Compound & Space group & Functional & Remark & Result \\
\hline
SrAl4 & I4/mmm & r²SCAN+rVV10 & - & volume of the unit cell (Z = 2) 217.3 Å³ \\
monoclinic Se₅V₂ & C2/c, no. 15 & PBEsol & - & volume of the unit cell 567.6 Å³; number of formula units Z 4; volume per atom 20.27 Å³ \\
monoclinic Bi₂GaIn₈ & C2/m, no. 12 & r2SCAN & - & volume of the unit cell (22 atoms) 618.2 Å³ \\
monoclinic As₁₄Ba₃ & P2₁/c, no. 14 & r2SCAN & - & volume of the unit cell 986.0 Å³; number of formula units Z 2; volume per atom 29.00 Å³ \\
Heusler Ru2MnGa & Fm-3m & rev-vdW-DF2 & not the ground state & volume of the unit cell (16 atoms) 210.7 Å³; volume per atom 13.17 Å³ \\
tetragonal CuSe₈Tl₅ & P-42m, no. 111 & PET-MAD-S 1.6 (machine-learned potential) & - & volume of the unit cell (14 atoms) 411.9 Å³ \\
NaCl-type SbY & - & optB86b-vdW & - & volume of the unit cell 233.8 Å³; number of atoms in the cell 8; volume per atom 29.23 Å³ \\
Sc2CoSiGe & C2/m & PBEsol & - & volume of the unit cell (20 atoms) 320.0 Å³ \\
trigonal BFS & P-3m1, no. 164 & optB86b-vdW & - & volume of the unit cell (6 atoms) 83.58 Å³ \\
rhombohedral Ag₃KS₃SeZr & R3m, no. 160 & PBEsol & - & volume of the unit cell (hexagonal axes) 699.3 Å³; number of atoms in the cell 27 \\
orthorhombic AsGaInN & Pmc2₁, no. 26 & PBEsol & - & volume of the unit cell 148.4 Å³; number of formula units Z 2 \\
dhcp Al & - & PBE & - & volume of the unit cell 66.29 Å³; number of atoms in the cell 4 \\